{"formula": "zinc-blende AlAs", "sg": "F-43m", "case": "on the r2SCAN structure", "expt.": "smallest direct gap = 3.02 eV", "xc": "QSGW with the vertex", "calculated least direct gap [eV]": 3.19}
{"formula": "Hg6Ge2O7", "sg": "C2/m", "xc": "HSE06", "calculated least direct gap [eV]": 2.82, "calculated band gap with spin-orbit coupling [eV]": 2.51, "calculated least direct gap with spin-orbit coupling [eV]": 2.86}
{"formula": "Nd(HCO2)3", "sg": "R3m, no. 160", "xc": "HSE06", "remark": "4f levels left out", "calculated least direct gap [eV]": 6.04}
{"formula": "Mg2PdO4", "sg": "Imma, no. 74", "xc": "r2SCAN", "calculated least direct gap [eV]": 1.21}
{"formula": "Na2PbVCl6", "sg": "R3, no. 146", "xc": "HSE06", "calculated least direct gap [eV]": 3.65, "calculated band gap with spin-orbit coupling [eV]": 2.96}
{"formula": "Re2SiO6", "sg": "P-31m, no. 162", "xc": "HSE06", "calculated least direct gap [eV]": 1.05, "calculated band gap with spin-orbit coupling [eV]": 0.70}
{"formula": "CaWO4", "sg": "I41/a, no. 88", "expt.": "density = 6 g/cm³ (scheelite, specific gravity)", "xc": "r2SCANh", "calculated least direct gap [eV]": 5.53, "density [g/cm³]": 6.16, "energy above competing phases [meV/atom]": -138}
{"formula": "SrCa2AsCl3", "sg": "P4/mmm, no. 123", "xc": "HSE06", "calculated least direct gap [eV]": 2.35, "calculated band gap with spin-orbit coupling [eV]": 2.33}
{"formula": "PdSnS", "sg": "P213, no. 198", "xc": "HSE06", "calculated least direct gap [eV]": 0.69, "calculated band gap with spin-orbit coupling [eV]": 0.31, "calculated least direct gap with spin-orbit coupling [eV]": 0.68}
{"formula": "LaPaSe4", "sg": "P4/mmm, no. 123", "xc": "HSE06", "calculated least direct gap [eV]": 0.97, "calculated band gap with spin-orbit coupling [eV]": 0.67, "calculated least direct gap with spin-orbit coupling [eV]": 0.77}
{"formula": "K2MoCl4F2", "sg": "P-1, no. 2", "xc": "HSE06", "calculated least direct gap [eV]": 1.99}
{"formula": "C14H13BrN2OS", "sg": "P-1, no. 2", "xc": "HSE06", "calculated least direct gap [eV]": 3.51, "calculated band gap with spin-orbit coupling [eV]": 3.48}
{"formula": "CrSi11O25", "sg": "P2, no. 3", "xc": "HSE06", "calculated least direct gap [eV]": 2.54}
{"formula": "ulexite (NaCaB5O6(OH)6·5H2O)", "xc": "HSE06", "calculated least direct gap [eV]": 7.23, "calculated band gap with spin-orbit coupling [eV]": 7.18}
{"formula": "PaU2O8", "sg": "Pmma, no. 51", "xc": "r2SCAN", "calculated least direct gap [eV]": 0.38, "calculated band gap with spin-orbit coupling [eV]": 0.22}
{"formula": "NaLiUF6", "sg": "P42nm, no. 102", "xc": "HSE06", "calculated least direct gap [eV]": 3.66}
{"formula": "Ag2ZnSiSe3S", "sg": "Cm, no. 8", "xc": "HSE06", "calculated least direct gap [eV]": 1.64}
{"formula": "RbLiPuBr5", "sg": "C2/c, no. 15", "xc": "r2SCAN+U", "calculated least direct gap [eV]": 1.94, "calculated band gap with spin-orbit coupling [eV]": 1.83}
{"formula": "DyTiO3Cl", "sg": "C2/m, no. 12", "xc": "HSE06", "remark": "4f levels left out", "calculated least direct gap [eV]": 4.95}
{"formula": "PKU-5 (Al4B6O15)", "xc": "GW (G₀W₀@r2SCAN)", "calculated least direct gap [eV]": 9.58, "quasiparticle weight at valence top": 0.82, "quasiparticle weight at conduction bottom": 0.88}
{"formula": "Co2Fe3Nb(PO4)6", "sg": "R3, no. 146", "xc": "HSE06", "calculated least direct gap [eV]": 3.95}
{"formula": "W2MoTe2Se2S2", "sg": "P3m1, no. 156", "xc": "HSE06", "calculated least direct gap [eV]": 0.43, "calculated band gap with spin-orbit coupling [eV]": 0.11, "calculated least direct gap with spin-orbit coupling [eV]": 0.25}
{"formula": "Pd2OF2", "sg": "I41/amd", "xc": "r2SCAN", "calculated least direct gap [eV]": 1.22}
{"formula": "CdIn4I6", "sg": "P4/mnc", "xc": "HSE06", "calculated least direct gap [eV]": 1.98, "calculated band gap with spin-orbit coupling [eV]": 1.80, "calculated least direct gap with spin-orbit coupling [eV]": 1.85}
{"formula": "LaYO2(O2)", "sg": "P21/m, no. 11", "xc": "r2SCAN0", "calculated least direct gap [eV]": 6.44, "density [g/cm³]": 4.98, "energy above competing phases [meV/atom]": 72}
{"formula": "La2SnF8", "sg": "C2/m", "xc": "r2SCAN", "calculated least direct gap [eV]": 4.83, "calculated band gap with spin-orbit coupling [eV]": 4.62}
{"formula": "Tl2V3Br8", "sg": "C2/m, no. 12", "xc": "HSE06", "calculated least direct gap [eV]": 3.39, "calculated band gap with spin-orbit coupling [eV]": 3.24}
{"formula": "SrCd3Cl8", "sg": "R-3m", "xc": "HSE06", "calculated least direct gap [eV]": 4.82, "calculated band gap with spin-orbit coupling [eV]": 4.81}
{"formula": "CsV3O6(SeO3)2", "sg": "P63, no. 173", "xc": "HSE06", "calculated least direct gap [eV]": 4.08, "calculated band gap with spin-orbit coupling [eV]": 4.01}
{"formula": "Tl2InAt3", "sg": "Immm, no. 71", "xc": "r2SCAN+rVV10", "calculated least direct gap [eV]": 1.30, "calculated band gap with spin-orbit coupling [eV]": 0.87, "calculated least direct gap with spin-orbit coupling [eV]": 0.87}
{"formula": "SrCa2V2O8", "sg": "R-3m, no. 166", "xc": "HSE06", "calculated least direct gap [eV]": 5.32, "calculated band gap with spin-orbit coupling [eV]": 5.07}
{"formula": "Sr2CeMgS5", "sg": "Cmc21, no. 36", "xc": "HSE06", "calculated least direct gap [eV]": 2.20, "calculated band gap with spin-orbit coupling [eV]": 1.82, "calculated least direct gap with spin-orbit coupling [eV]": 2.05}